Computed values

Calculations on LaLuPt$_2$ in Cmcm with r2SCAN meta-GGA yield a net magnetic moment of 0.00 μB per formula unit. With r2SCAN+rVV10, we obtain for Hf$_2$ZrIrN in Cmcm a net moment of 0.00 μB/formula unit. Calculations on LaRh$_3$Al$_2$ in P6/mmm with r2SCAN meta-GGA yield a total magnetic moment per formula unit of 0.00 μB. With r2SCAN meta-GGA, we obtain for Sc3Se in Pnma (remark: the magnetic order is undecided) a total spin moment of 0.00 μB per formula unit. With r2SCAN+U, we obtain for Ni$_3$FeGaTcO$_8$ in R3m a total spin moment of 4.00 μB per formula unit. Calculations on RbFeSeBr2 in Pbcm with r2SCAN+rVV10 yield a total spin moment per formula unit of 0.00 μB. With r2SCAN meta-GGA, we obtain for Nb$_{15}$VAl$_7$SiC$_8$ in P3m1 a magnetic moment per formula unit of 0.00 μB. With DFT (PBE), we obtain for ZrBr in Pnma a total magnetic moment of 0.00 μB/formula unit.